According to DFT-r2SCAN, YScMg₄ intermetallic (space group C2/m) has a calculated bandgap energy of 0.00 eV.